DFT results

* Ba2Ti3O8 [C2/m], As on Ti's site: the study of a defect in HSE06 (with r2SCAN's lattice and size correction) defect's donor level by HSE06, below the conduction-band bottom 1.46 eV, defect's acceptor level by HSE06, above the valence-band top 2.88 eV, defect's deepest level by HSE06, from the nearer band edge 1.46 eV
* Bi4Sb2S9 [C2/c], Br on S's site: the study of a defect in HSE06 (with r2SCAN+rVV10's lattice and size correction) defect's donor level by HSE06, below the conduction-band bottom 0.38 eV, defect's acceptor level by HSE06, above the valence-band top 1.62 eV, defect's deepest level by HSE06, from the nearer band edge 0.38 eV
* FIn [Pbcm, No. 57], bromine in an interstitial position: the study of a defect in HSE06 (in r2SCAN+rVV10's lattice) defect's donor level by HSE06, below the conduction-band bottom 0.23 eV, defect's acceptor level by HSE06, above the valence-band top 0.66 eV, defect's deepest level by HSE06, from the nearer band edge 0.23 eV
* BaO6Ta2 [P-31m, No. 162], scandium atom occupying a barium lattice site: the study of a defect in HSE06 (with r2SCAN's lattice and size correction) defect's donor level by HSE06, below the conduction-band bottom 1.26 eV, defect's acceptor level by HSE06, above the valence-band top 4.75 eV, defect's deepest level by HSE06, from the nearer band edge 1.26 eV